Calculated properties

- O12Rb2Sb2UW (C2/m): r2SCAN bulk modulus 106 GPa
- SrCa2IrO6 (P21/c): r2SCAN density-of-states mass of conduction electrons 7.1 m_0, N_C (300 K) 4.7e+20 cm⁻³, energy distance to the next-lowest conduction band with the same spin orientation 0.00 eV, hole effective mass 6.1 m_0, hole DOS effective mass 5.0 m_0, N_v at 300 K 2.8e+20 cm⁻³
- A-type O3Pm2, at 600 K: r2SCAN median free path of the heat carriers 6.1 nm, median v_g of heat-carrying phonons 3.1 km s⁻¹, median τ_ph (heat carriers) 2.2 ps
- Ag(100)/Cu2SiSe3(010) junction: r2SCAN+rVV10 shortest nearest-neighbour distance across the interface 2.50 Å, dipole potential step across the interface -0.516 eV